Computed values

## MgZnSnO4 [Cm]
MACE-MPA-0+D3(BJ) (machine-learned potential) results
unit-cell volume: 180.7 Å³
number of atoms in the cell: 14

## HfZr3Si4 [Pm]
LDA results
volume of the unit cell (8 atoms): 134.5 Å³

## Sr2Ca2Mg2SbAsP2 [Cm]
HSE06 results
volume of the conventional unit cell (20 atoms): 535.3 Å³

## CsKMnCl4Br2 [I-4m2]
HSE06 results
cell volume V (18 atoms): 555.5 Å³

## P4O6Se [P2_1/c]
r²SCAN+rVV10 results
unit cell volume (Z = 4): 702.7 Å³
volume per atom: 15.97 Å³

## In2NP [P-4m2]
PET-OMAD-S (machine-learned potential) results
unit cell volume: 80.13 Å³
number of formula units Z: 1
volume per atom: 20.03 Å³

## TiCr2AlC2 (chromium titanium aluminum carbide) [P6_3/mmc]
r2SCAN results
volume of the conventional unit cell (12 atoms): 135.3 Å³

## GaIn3N4 [P3m1]
PBEsol results
volume of the conventional unit cell: 115.7 Å³
number of atoms in the cell: 8
volume per atom: 14.47 Å³

## Sr2Mn2GeO7 [P-42_1m]
PBE+U results
cell volume (24 atoms): 372.2 Å³
volume per atom: 15.51 Å³

## Li6Y3Si5 [Immm]
PBE results
volume of the unit cell: 488.9 Å³
number of atoms in the cell: 28
volume per atom: 17.46 Å³

## Hg7Se5Te2 [R-3m]
PET-MAD-S 1.6 (machine-learned potential) results
unit cell volume (hexagonal axes, Z = 3): 1056 Å³
volume per atom: 25.15 Å³

## ThNBr (thorium nitride bromide) [P4/nmm]
PET-MAD-S 1.6 (machine-learned potential) results
volume of the unit cell (Z = 2): 130.9 Å³